Simulation summary

compound; space group; functional; result
Co5NiPt4; Pmmm; DFT (r2SCAN); "mean Co Bader volume 10.1 Å³; mean Ni Bader volume 11.1 Å³; mean Pt Bader volume 16.7 Å³"
orthorhombic barium germanide Ba2Ge3; Cmcm, orthorhombic; DFT (r2SCAN); "mean Ba Bader volume 30.0 Å³; mean Ge Bader volume 30.1 Å³"
ThPo2I2; C2/m; r²SCAN+rVV10; "mean Th Bader volume 23.4 Å³; mean Po Bader volume 44.7 Å³; mean I Bader volume 45.6 Å³"
SiCl3F; Pnma; r²SCAN+rVV10; "mean Si Bader volume 3.8 Å³; mean Cl Bader volume 34.7 Å³; mean F Bader volume 17.4 Å³"
Pd8ZnIn2; C2/m; DFT (r2SCAN); "mean Pd Bader volume 16.4 Å³; mean Zn Bader volume 11.7 Å³; mean In Bader volume 14.8 Å³"
triclinic C8H18N2S; P-1, triclinic; r²SCAN+rVV10; "mean C Bader volume 8.7 Å³; mean H Bader volume 7.0 Å³; mean N Bader volume 15.8 Å³; mean S Bader volume 17.9 Å³"
ZrTi5Zn4; P4/mmm; DFT (r2SCAN); "mean Ti Bader volume 13.3 Å³; mean Zn Bader volume 18.8 Å³"
rhombohedral strontium calcium nitride SrCaN; R3m, rhombohedral; r²SCAN+rVV10; "mean Sr Bader volume 27.8 Å³; mean Ca Bader volume 28.9 Å³; mean N Bader volume 22.3 Å³"
orthorhombic LaIrSn3 intermetallic; Pmn2_1, orthorhombic; DFT (r2SCAN); "mean La Bader volume 23.6 Å³; mean Ir Bader volume 26.0 Å³; mean Sn Bader volume 26.3 Å³"
triclinic C12H17ClN4O; P-1, triclinic; r²SCAN+rVV10; "mean C Bader volume 7.6 Å³; mean H Bader volume 6.1 Å³; mean O Bader volume 17.1 Å³; mean N Bader volume 14.2 Å³; mean Cl Bader volume 30.2 Å³"
tetragonal hafnium aluminum phosphide Hf4AlP; P4/mcc, tetragonal; DFT (r2SCAN); "mean Hf Bader volume 18.3 Å³; mean Al Bader volume 20.1 Å³; mean P Bader volume 19.6 Å³"
triclinic indium chromium tin bromide In2CrSnBr6; P-1, triclinic; r²SCAN+U+rVV10; "mean In Bader volume 30.7 Å³; mean Cr Bader volume 14.0 Å³; mean Sn Bader volume 25.2 Å³; mean Br Bader volume 35.3 Å³"
trigonal tungsten molybdenum telluride W2MoTe6; P3m1, trigonal; r²SCAN+rVV10; "mean W Bader volume 16.8 Å³; mean Mo Bader volume 16.1 Å³; mean Te Bader volume 31.6 Å³"
MnSn4Se5; I4; r²SCAN+rVV10; "mean Mn Bader volume 13.8 Å³; mean Sn Bader volume 23.8 Å³; mean Se Bader volume 30.0 Å³"
monoclinic potassium dysprosium holmium selenide K2DyHoSe4; P2/m, monoclinic; r²SCAN+rVV10; "mean K Bader volume 21.1 Å³; mean Dy Bader volume 16.5 Å³; mean Ho Bader volume 16.1 Å³; mean Se Bader volume 37.8 Å³"
zircon-type LuPO4; I41/amd; DFT (r2SCAN); "mean Lu Bader volume 11.2 Å³; mean P Bader volume 2.7 Å³; mean O Bader volume 13.7 Å³"
Ni8Al2P; Immm; DFT (r2SCAN); "mean Ni Bader volume 12.6 Å³; mean Al Bader volume 5.2 Å³; mean P Bader volume 12.1 Å³"
rhombohedral sodium manganese chloride Na2Mn3Cl8; R-3m, rhombohedral; r²SCAN+U; "mean Na Bader volume 9.8 Å³; mean Mn Bader volume 11.4 Å³; mean Cl Bader volume 31.3 Å³"
monoclinic strontium copper silicide Sr3Cu2Si4; C2/m, monoclinic; DFT (r2SCAN); "mean Sr Bader volume 19.4 Å³; mean Cu Bader volume 20.6 Å³; mean Si Bader volume 26.0 Å³"
Cu2HgMnSe4; I-42m; DFT (r2SCAN); "mean Cu Bader volume 14.7 Å³; mean Hg Bader volume 25.9 Å³; mean Mn Bader volume 14.3 Å³; mean Se Bader volume 28.8 Å³"
SrCu7O12; Im-3; DFT (r2SCAN); "mean Sr Bader volume 13.6 Å³; mean Cu Bader volume 7.8 Å³; mean O Bader volume 10.3 Å³"
hexagonal CaEu2Ag3Pb3 intermetallic; P-6m2, hexagonal; DFT (r2SCAN); "mean Ca Bader volume 15.2 Å³; mean Eu Bader volume 21.7 Å³; mean Ag Bader volume 26.7 Å³; mean Pb Bader volume 34.0 Å³"
hexagonal Zr5BSb3; P6_3/mcm, hexagonal; DFT (r2SCAN); "mean Zr Bader volume 15.6 Å³; mean B Bader volume 15.5 Å³; mean Sb Bader volume 29.1 Å³"
hexagonal Ti2RuGa3 intermetallic; P6_3/mmc, hexagonal; DFT (r2SCAN); "mean Ti Bader volume 12.0 Å³; mean Ru Bader volume 20.5 Å³; mean Ga Bader volume 15.3 Å³"